{"formula": "orthorhombic GaY₃S₆", "sg": "Cmc2₁", "xc": "perturbation theory (r2SCAN)", "electronic contribution to the dielectric constant as entered in AMSET": 6.0}